Compound; Space group; Functional; Remark; Result
KAg₂PSe₃S; Cm; r2SCAN+rVV10; -; "Bader partial charge averaged over K sites 0.82 e; Bader partial charge averaged over Ag sites 0.37 e; Bader partial charge averaged over P sites 0.80 e; Bader partial charge averaged over Se sites -0.52 e; Bader partial charge averaged over S sites -0.79 e"
Y3Zn2Si4; C2/m; r2SCAN; metallic, and in good metals electrons carry most of the heat; "bulk-to-shear modulus ratio 1.34; longitudinal sound velocity 6.28 km/s; shear sound velocity 3.84 km/s; mean acoustic wave velocity 4.24 km/s; Debye temperature (Θ_D) 472 K; glass limit of κ_lat 1.1 W/m·K"
KBiSe₂; R3̄m; r2SCAN+rVV10; -; E_form -0.93 eV/atom
BeHg₄Te₅; I4̄; r2SCAN; -; "crystal density 7.443 g/cm3; ⟨d_NN⟩ 2.650 Å; cell parameter a 10.06 Å; c 6.393 Å; average bond length from Hg to its 4 closest atoms 2.843 Å"
YAuSe₂; P4̄2₁m; r2SCAN; -; atomic volume 24.1 Å³/atom
Hf3Mo2Pt; P-3m1; r2SCAN; -; "Drude plasma frequency 4.46 eV; rms Fermi velocity ⟨v_F²⟩^(1/2) 4.37 ×10⁵ m/s; λ × ρ_0 11.9 ×10⁻¹⁶ Ω m²; smallest principal plasma frequency 4.11 eV; maximum plasma frequency 4.62 eV; product of resistivity and electron mean free path along the most favourable axis 11.1 ×10⁻¹⁶ Ω m²"
Al₂GeSe; I4̄2d; r2SCAN + SOC; -; r2SCAN band gap with spin-orbit coupling 1.53 eV
Sc2NiAu; Fm-3m; r2SCAN; -; "reflectance dip wavelength 400 nm; R at the reflectance dip 29 %"
SnS; P1̄; r2SCAN+rVV10 shifted to the HSE06 gap; -; "calculated absorption onset relative to the band gap 0.61 eV; direct absorption onset at α = 10 μm⁻¹ 2.03 eV; linear absorption coefficient (direct transitions, 589 nm) 14 per μm; ideal solar cell efficiency for a 0.5 μm thick absorber with direct absorption only 15.9 %"
LaCu3S3; P-31m; r2SCAN; -; "conduction-band density-of-states effective mass 2.2 m₀; CB effective density of states at 300 K 8.2e+19 cm^-3; energy difference between the first and second conduction bands 0.11 eV; effective hole mass 0.82 m₀; hole density-of-states effective mass 1.5 m₀; valence band effective density of states N_v at 300 K 4.7e+19 cm^-3"
C₁₃H₁₀F₂N₂O₃; P1̄; r2SCAN+rVV10; -; calculated bandgap energy 3.44 eV
Sc₃Au; Immm; r2SCAN; -; atomic volume 21.7 Å³/atom